Calculated properties

Crystal	Space group	Method	Result
TiWO5	Pmn21	PET-OMAD-S (machine-learned potential)	volume of the conventional unit cell 183.0 Å³; number of formula units Z 2; volume per atom 13.07 Å³
cubic NiGdSb	F-43m	r2SCAN meta-GGA	unit cell volume 259.0 Å³; number of atoms in the cell 12
tetragonal Zn2SmLi5	P4/mmm	r2SCAN meta-GGA	unit cell volume 321.0 Å³; number of atoms in the cell 16
cubic CaHe2TiF6	Fm-3m	PET-MAD-S 1.6 (machine-learned potential)	volume of the unit cell (Z = 4) 572.9 Å³
stannite CdAg2GeSe4	-	r2SCAN meta-GGA	conventional cell volume 423.2 Å³; number of formula units Z 2; volume per atom 26.45 Å³
orthorhombic TiMnKF7	Cmcm	PBE+U	unit-cell volume 569.2 Å³; number of formula units Z 4
monoclinic In2BiYO6	P2_1/m	r2SCAN+rVV10	volume of the conventional unit cell (Z = 4) 527.2 Å³
In7GaP2As6	Pmm2	r2SCAN meta-GGA	cell volume V 432.6 Å³; number of formula units Z 1; volume per atom 27.04 Å³
hexagonal TiHf5Te6	P-62m	DFT (PBEsol)	unit-cell volume (12 atoms) 268.3 Å³; volume per atom 22.36 Å³
orthorhombic barium metasilicate (BaSiO3)	Amm2	DFT (PBE)	unit cell volume (10 atoms) 139.3 Å³
hexagonal Bi2ZnZr6	P-62m	DFT (PBEsol)	volume of the unit cell (Z = 1) 198.4 Å³
monoclinic Ga5P3Te3	Cc	HSE06 hybrid DFT	volume of the unit cell (44 atoms) 1094 Å³; volume per atom 24.86 Å³
trigonal Zr2TiN3	P-3m1	DFT (PBEsol)	cell volume 65.94 Å³; number of atoms in the cell 6; volume per atom 10.99 Å³
NdNiGe4	Cmmm	DFT (PBE)	volume of the unit cell (Z = 4) 470.2 Å³
rhombohedral barium cerium oxide	R-3c	r2SCAN meta-GGA	unit-cell volume (hexagonal axes, 30 atoms) 515.1 Å³; volume per atom 17.17 Å³
cubic strontium nickel tungstate	Fm-3m	r2SCAN meta-GGA	unit cell volume (Z = 4) 491.9 Å³
orthorhombic strontium bromoiodide (SrIBr)	Pnma	HSE06+D3	unit cell volume 380.8 Å³; number of formula units Z 4; volume per atom 31.73 Å³
NiAs-type CrTe	P63/mmc	DFT (PBEsol)	conventional cell volume 83.69 Å³; number of formula units Z 2
cubic MgLi3	Fm-3m	DFT (PBE)	cell volume V (Z = 4) 323.8 Å³
monoclinic GeSiO4	P2_1/c	MACE-MPA-0 (machine-learned potential)	unit cell volume 106.4 Å³; number of formula units Z 2
orthorhombic NbTa	Cmmm	DFT (PBEsol)	conventional cell volume 70.44 Å³; number of formula units Z 2; volume per atom 17.61 Å³
cubic AgCuScY	F-43m	DFT-LDA	unit cell volume (Z = 4) 305.7 Å³
rhombohedral HfSc3Ag3Te8	R-3m	r2SCAN+rVV10	volume of the unit cell (hexagonal axes, Z = 3) 1253 Å³
monoclinic ordered HgS0.25Te0.75	Cm	DFT (PBEsol)	unit cell volume 513.7 Å³; number of atoms in the cell 16
monoclinic Y2CaSr3O6	Cm	r2SCAN meta-GGA	cell volume 366.4 Å³; number of formula units Z 2; volume per atom 15.27 Å³
Hf3ZrC2S2	P3m1	DFT (PBEsol)	cell volume V 116.9 Å³; number of atoms in the cell 8; volume per atom 14.61 Å³
cubic Cr4CuAgSe8	F-43m	r2SCAN meta-GGA	unit cell volume 1166 Å³; number of formula units Z 4
Cs3MoF6	Fm-3m	r2SCAN+U	unit cell volume 908.8 Å³; number of atoms in the cell 40
monoclinic SnAcN	C2/m	r2SCAN+rVV10	volume of the conventional unit cell 305.3 Å³; number of atoms in the cell 12; volume per atom 25.44 Å³
orthorhombic K2SiAsP	Ima2	DFT (PBEsol)	cell volume (20 atoms) 554.8 Å³
hexagonal MoRu6Si6	P6/mmm	PET-OMat-S (machine-learned potential)	volume of the conventional unit cell 186.0 Å³; number of formula units Z 1; volume per atom 14.31 Å³
tetragonal RhSrGe3	I4mm	N12	unit cell volume (Z = 2) 194.5 Å³